Computed values

With r2SCAN+rVV10, we obtain for C6H4Ag2N2O5 in P21/c a first-neighbor distance r(O–H) of 0.97 angstrom, a first-neighbor distance r(C–H) of 1.08 angstrom, a first-neighbor distance r(C–O) of 1.25 angstrom, a first-neighbor distance r(C–N) of 1.33 angstrom, a first-neighbor distance r(Ag–N) of 2.23 angstrom and a first-neighbor distance r(Ag–O) of 2.26 angstrom.
Calculations on AuY3C in Pnma with DFT (r2SCAN) yield a net spin moment with SOC of 0.86 μB per formula unit.
With r2SCAN+rVV10, we obtain for Hg6SiAs2S2F6 in P3m1 a volume of 22 Å3/atom.
Calculations on Ga2NpCl6 in P42/mnm with r2SCAN+U yield an absolute local spin moment on Np including SOC of 2.74 μ_B.
Calculations on Al2RuFe in P4/mmm with DFT (r2SCAN) yield a maximum sphere-projected spin moment of 2.20 μ_B.
With r2SCAN+DMFT at 600 K with a fixed double counting, paramagnetic, we obtain for Mn5Ni5Ga2 in Amm2 (double counting: fixed, bands: r2scan, kelvin: 600) an E_g (DMFT, paramagnetic) of 0.0 eV, a maximum persistent local magnetic moment along one axis in the paramagnetic state (DMFT) of 3.63 μ_B and a maximum DMFT instantaneous local moment √⟨m_z²⟩ of 3.78 μ_B.
With DFT (r2SCAN), we obtain for Na3Rh(NO2)6 (sodium hexanitrorhodate(III)) in R-3m a formation energy per atom of -0.8 eV per atom.
With r2SCAN+U, we obtain for NpNa3F7 in Cm a volume of 15 Å3/atom.